DFT results

## As2Te2Se (space group R-3m)
r²SCAN+D4 results
remark: without LO-TO splitting
highest phonon wavenumber at q = 0 (without LO–TO splitting): 224 cm-1

## SrTiN2 (space group P4/nmm), at 5 GPa
DFT-PBEsol results
remark: without LO-TO splitting
highest phonon wavenumber at q = 0 (without LO–TO splitting): 837 cm-1